Simulation summary

W2V2CN3 (Fmm2)
functional: DFT-PBEsol
electronic density of states near the Fermi level (within about 0.4 eV): 0.299 states/eV per atom

Mo8CuAg (P-1)
functional: DFT (r2SCAN)
electronic density of states near the Fermi level (within about 0.4 eV): 0.851 states/eV per atom
highest phonon frequency at q = 0 for the cell used in the calculation: 241.2 1/cm
E_mix (ref. Mo4Ag and Mo4Cu, both I4/m): 11.55 meV/atom

Ga3MgBa (I-4m2), neutral B interstitial (B_i), 25-atom cell
functional: hybrid DFT (HSE06)
electronic density of states near the Fermi level (within about 0.4 eV): 0.294 states/eV per atom

Cu2NiPt (I4/mmm), Co substituting for Ni (CoNi), 1 in 8
functional: vdW-DF-C09
electronic density of states near the Fermi level (within about 0.4 eV): 1.292 states/eV per atom
largest atomic spin magnetic moment: 1.766 Bohr magnetons

AlTi3Rh12 (Fmm2)
functional: DFT (r2SCAN)
electronic density of states near the Fermi level (within about 0.4 eV): 0.923 states/eV per atom
E_mix (ref. Rh3Al and Rh3Ti, both Pmmn): 5.201 meV/atom

ordered HfZrCo2Zn0.5Cd0.5 (C2)
functional: DFT-PBEsol
electronic density of states near the Fermi level (within about 0.4 eV): 0.869 states/eV per atom
G_Hill: 49.29 GPa
E_Hill: 133.8 GPa
highest phonon frequency at q = 0 for the cell used in the calculation: 257.3 1/cm
E_mix (ref. HfZrCo2Zn and HfZrCo2Cd, both Imm2): 1.677 meV/atom
polycrystalline Poisson's ratio ν (Hill average): 0.358

NiPt5Fe6 (Immm), +2% biaxial strain in the (100) plane, other dimensions held
functional: DFT-PBEsol
electronic density of states near the Fermi level (within about 0.4 eV): 0.785 states/eV per atom
spin polarization near the Fermi level: -35.31 %
largest atomic spin magnetic moment: 2.923 Bohr magnetons
energy difference ΔE with respect to the unstrained lattice: 15.17 meV/atom
mean in-plane stress (negative in compression): 8.853 GPa

ordered VSi0.5Ge0.5O2 (R-3m), 2 + 2 superlattice
functional: DFT (r2SCAN)
electronic density of states near the Fermi level (within about 0.4 eV): 0.533 states/eV per atom
spin polarization near the Fermi level: 80.89 %
largest atomic spin magnetic moment: 2.090 Bohr magnetons

RhNb3 (Pm-3n), Ni substituting for Rh (NiRh), 1 in 8
functional: DFT (r2SCAN)
electronic density of states near the Fermi level (within about 0.4 eV): 0.857 states/eV per atom

Ca2Cu8SbAs3 (Amm2)
functional: DFT (r2SCAN)
electronic density of states near the Fermi level (within about 0.4 eV): 0.216 states/eV per atom
E_mix (ref. CaCu4Sb2 and CaCu4As2, both P42/mnm): 9.235 meV/atom

RhVAs (Pnma)
functional: hybrid DFT (HSE06)
electronic density of states near the Fermi level (within about 0.4 eV): 0.433 states/eV per atom
spin polarization near the Fermi level: -4.23 %
largest atomic spin magnetic moment: 1.903 Bohr magnetons

Sr6Ga9Al13Zn2 (P1), close pair
functional: DFT-PBEsol
electronic density of states near the Fermi level (within about 0.4 eV): 0.262 states/eV per atom
pair interaction energy (negative = attractive): -0.109 eV

SnPtTa6 (Pm-3), neutral Sn-on-Pt antisite (SnPt), 32-atom cell
functional: DFT (LDA)
electronic density of states near the Fermi level (within about 0.4 eV): 1.035 states/eV per atom

Zr2Cu2P3 (P-1), O substituting for P (next to 4 Cu and 3 Zr), 1 in 12
functional: DFT-PBEsol
electronic density of states near the Fermi level (within about 0.4 eV): 0.377 states/eV per atom

ThMg2 (Fd-3m), neutral Mg-on-Th antisite (MgTh), 24-atom cell
functional: r²SCAN+SOC
electronic density of states near the Fermi level (within about 0.4 eV): 0.883 states/eV per atom

Mg2Pd3Sb (C2/m)
functional: GAM
electronic density of states near the Fermi level (within about 0.4 eV): 0.352 states/eV per atom

TaC (P-62m)
functional: rSCAN
electronic density of states near the Fermi level (within about 0.4 eV): 0.514 states/eV per atom

Ni6PtCoSi8 (Pm), -3% biaxial strain in the (001) plane, other dimensions held
functional: r²SCAN+rVV10
electronic density of states near the Fermi level (within about 0.4 eV): 0.248 states/eV per atom

IrRu5Ti6 (Immm), Mn substituting for Ti (MnTi) (next to 2 Ir and 6 Ru), 1 in 12
functional: hybrid DFT (HSE06)
electronic density of states near the Fermi level (within about 0.4 eV): 0.141 states/eV per atom
spin polarization near the Fermi level: -6.43 %
total spin magnetic moment of the cell: 4.839 Bohr magnetons
largest atomic spin magnetic moment: 4.308 Bohr magnetons

ZrTe2 (C2/m)
functional: DFT (LDA)
electronic density of states near the Fermi level (within about 0.4 eV): 0.330 states/eV per atom

Sc6P2As3Sb (C2/m)
functional: DFT-PBEsol
remark: doubtful: it relaxed to a cell whose proportions differ from the given one's by over 8%
electronic density of states near the Fermi level (within about 0.4 eV): 0.180 states/eV per atom

TaSi2 (P3_112)
functional: OFR2
electronic density of states near the Fermi level (within about 0.4 eV): 0.296 states/eV per atom

Al8CuRh2 (C2/m), neutral missing Rh atom (VRh), 33-atom cell
functional: hybrid DFT (HSE06)
electronic density of states near the Fermi level (within about 0.4 eV): 0.235 states/eV per atom

AgCu3Hf4Ge8 (I-42m)
functional: GAM
electronic density of states near the Fermi level (within about 0.4 eV): 0.336 states/eV per atom

AlZnCu6 (P-6m2), neutral Zn-on-Cu antisite (ZnCu) (site 2 of 2), 24-atom cell
functional: DFT (r2SCAN)
electronic density of states near the Fermi level (within about 0.4 eV): 0.286 states/eV per atom

Al3Zn4 (P6_3/m), neutral missing Zn atom (VZn) (next to 3 Al and 9 Zn), 28-atom cell
functional: optB86b-vdW
electronic density of states near the Fermi level (within about 0.4 eV): 0.351 states/eV per atom

IrTa (Pmma)
functional: optB86b-vdW
electronic density of states near the Fermi level (within about 0.4 eV): 0.773 states/eV per atom

GeSi5C5Sn (Pm), Bi substituting for Sn (BiSn), 1 in 4
functional: DFT (r2SCAN)
electronic density of states near the Fermi level (within about 0.4 eV): 0.104 states/eV per atom

Zr3MoSTe7 (P3m1)
functional: rVV10
electronic density of states near the Fermi level (within about 0.4 eV): 0.537 states/eV per atom
G_Hill: 19.62 GPa
E_Hill: 48.83 GPa
C11: 78.44 GPa
C12: 18.30 GPa
C13: 17.48 GPa

PtPdYb2Sb2 (Pmn2_1), 2 + 2 superlattice
functional: optB88-vdW
electronic density of states near the Fermi level (within about 0.4 eV): 0.688 states/eV per atom

Cu3YAsP (P-3m1), 2 + 2 superlattice
functional: DFT-PBEsol
electronic density of states near the Fermi level (within about 0.4 eV): 0.129 states/eV per atom

HfRuCoAl (F-43m)
functional: r²SCAN+SOC
electronic density of states near the Fermi level (within about 0.4 eV): 0.159 states/eV per atom